Calculated properties

Ti-Co-Ni compound Ti2CoNi (I4/mmm) by DFT-PBEsol → volume of the unit cell (16 atoms) 206.1 Å³
copper chromium selenide Cu2CrSe4 (I-42m) by rVV10 → volume of the unit cell (14 atoms) 315.8 Å³, volume per atom 22.56 Å³
DyTl (Pm-3m) by DFT-PBEsol → volume of the unit cell (Z = 1) 53.67 Å³
Zr-Cu-Al compound ZrCuAl (P-62m) by PET-OMAD-S (machine-learned potential) → volume of the unit cell (9 atoms) 145.8 Å³
lanthanum manganese iodide La3MnI3 (P21/m) by DFT-PBE → volume of the unit cell 516.7 Å³, number of atoms in the cell 14, volume per atom 36.91 Å³
titanium oxide Ti6O11 (Amm2) by r²SCAN+U → volume of the unit cell (34 atoms) 409.7 Å³
KLiTlTaSe4 (I222) by rev-vdW-DF2 → volume of the unit cell (Z = 2) 439.1 Å³
VCrNi6 (Amm2) by DFT-r2SCAN → volume of the unit cell (16 atoms) 176.8 Å³, volume per atom 11.05 Å³
V-Mo compound VMo8 (I4/mmm) by DFT-r2SCAN → volume of the unit cell (18 atoms) 276.5 Å³, volume per atom 15.36 Å³
Zr3MoSi2Ge2 (Pmm2) by DFT-HSE06 → volume of the unit cell 141.6 Å³, number of atoms in the cell 8
MgBiO3 (R3) by DFT-PBEsol → volume of the unit cell (hexagonal axes) 379.1 Å³, number of atoms in the cell 30
samarium cobalt germanide SmCoGe (P4/nmm) by DFT-r2SCAN → volume of the unit cell 116.7 Å³, number of atoms in the cell 6
GaAlP2 (I-42d) by r²SCANh → volume of the unit cell 325.6 Å³, number of formula units Z 4, volume per atom 20.35 Å³
Sr-Zn-Hg-Al compound Sr2ZnHg3Al4 (Amm2) by PET-OMAD-S (machine-learned potential) → volume of the unit cell (20 atoms) 442.7 Å³
barium nickel palladium oxide Ba2NiPdO5 (Pmma) by r²SCAN+U → volume of the unit cell (Z = 2) 277.9 Å³
Ti2VGe2Si4 (C222) by DFT-PBEsol → volume of the unit cell (Z = 2) 250.1 Å³
lithium hydride (Fm-3m) by DFT-PBE → volume of the unit cell 64.32 Å³, number of formula units Z 4
Zr3Si3N8 (P-6) by DFT-PBE → volume of the unit cell 194.0 Å³, number of formula units Z 1, volume per atom 13.86 Å³
gallium aluminum nitride GaAl3N4 (C2/m) by DFT-HSE06 → volume of the unit cell 135.7 Å³, number of formula units Z 2, volume per atom 8.479 Å³
platinum telluride PtTe (P63/mmc) by r²SCAN+rVV10 → volume of the unit cell 86.48 Å³, number of formula units Z 2
Sr-Cu-Pb compound SrCuPb (P63/mmc) by PET-OMAD-S (machine-learned potential) (remark: doubtful: it relaxed to a cell whose proportions differ from the given one's by over 8%) → volume of the unit cell (6 atoms) 163.6 Å³
B4PAsBi2 (R3m) by PET-OMAD-S (machine-learned potential) → volume of the unit cell (hexagonal axes, 24 atoms) 387.7 Å³, volume per atom 16.16 Å³
TiV2O7 (Pa-3) by DFT-r2SCAN → volume of the unit cell (Z = 4) 628.4 Å³, volume per atom 15.71 Å³
tantalum aluminum carbide Ta3AlC (Cmcm) by DFT-PBEsol → volume of the unit cell (20 atoms) 292.0 Å³, volume per atom 14.60 Å³